DyAsO4 (I41/amd)
functional: GGA-PBEsol
unit cell volume (24 atoms): 314.5 Å³

delta-TaNO
functional: PET-OMAD-S (machine-learned potential)
unit cell volume: 155.6 Å³
number of formula units Z: 4

Mn2Fe4Ni (Imm2)
functional: MEAM (force field)
unit cell volume (14 atoms): 166.1 Å³

Pd13Au3 (Amm2)
functional: r2SCAN meta-GGA
unit cell volume: 493.8 Å³
number of atoms in the cell: 32

InGa<sub>2</sub>Al<sub>3</sub>P<sub>6</sub> (Cm, no. 8)
functional: GFN1-xTB (tight binding)
unit cell volume: 537.5 Å³
number of atoms in the cell: 24

Ga<sub>2</sub>SiTe (I-42d, no. 122)
functional: GGA-PBEsol
unit cell volume: 413.0 Å³
number of atoms in the cell: 16

ZnAl2Se4 (I-4)
functional: GGA-PBEsol
unit cell volume (Z = 2): 330.0 Å³
volume per atom: 23.57 Å³

Tl<sub>3</sub>CuNb<sub>2</sub>Se<sub>12</sub> (P2<sub>1</sub>/c, no. 14)
functional: r2SCAN meta-GGA
unit cell volume (72 atoms): 1997 Å³

tetragonal barium titanate
functional: AM05
unit cell volume: 64.52 Å³
number of formula units Z: 1
volume per atom: 12.90 Å³

C2H6Zn (P21/c)
functional: HSE06+D3
remark: doubtful: two programs disagree under rVV10
unit cell volume: 179.3 Å³
number of atoms in the cell: 18

CaCu<sub>3</sub>Ge (P4mm, no. 99)
functional: r2SCAN meta-GGA
unit cell volume: 84.59 Å³
number of atoms in the cell: 5
volume per atom: 16.92 Å³

Mg<sub>4</sub>SSe<sub>2</sub>Te (Amm2, no. 38)
functional: DFT-LDA
unit cell volume: 417.9 Å³
number of formula units Z: 2

Ta<sub>4</sub>CrW<sub>3</sub>N<sub>4</sub> (I4mm, no. 107)
functional: HSE06 hybrid DFT
unit cell volume: 287.6 Å³
number of atoms in the cell: 24

Li4Ta2S7 (C2/m)
functional: r2SCAN meta-GGA
unit cell volume (26 atoms): 501.8 Å³

rutile tungsten dioxide (P4<sub>2</sub>/mnm, no. 136)
functional: AM05
unit cell volume: 65.88 Å³
number of atoms in the cell: 6
volume per atom: 10.98 Å³

Y<sub>2</sub>Sc<sub>3</sub>N<sub>5</sub> (I4/mmm, no. 139)
functional: PET-OMat-S (machine-learned potential)
unit cell volume: 258.2 Å³
number of atoms in the cell: 20